Computed values

| formula | symmetry | method | result |
|---|---|---|---|
| BiSbSe3 | No. 9 | PBEsol | cell volume 538.6 Å³; number of atoms in the cell 20; volume per atom 26.93 Å³ |
| ZrHf3O | No. 221 | vdW-DF3-opt1 | cell volume (Z = 1) 88.80 Å³ |
| Cu4Gd2GeSi3 | No. 123 | r²SCAN+rVV10 | cell volume 317.6 Å³; number of formula units Z 2 |
| potassium tantalum oxide | No. 148 | r²SCAN | cell volume (hexagonal axes) 456.3 Å³; number of formula units Z 6; volume per atom 15.21 Å³ |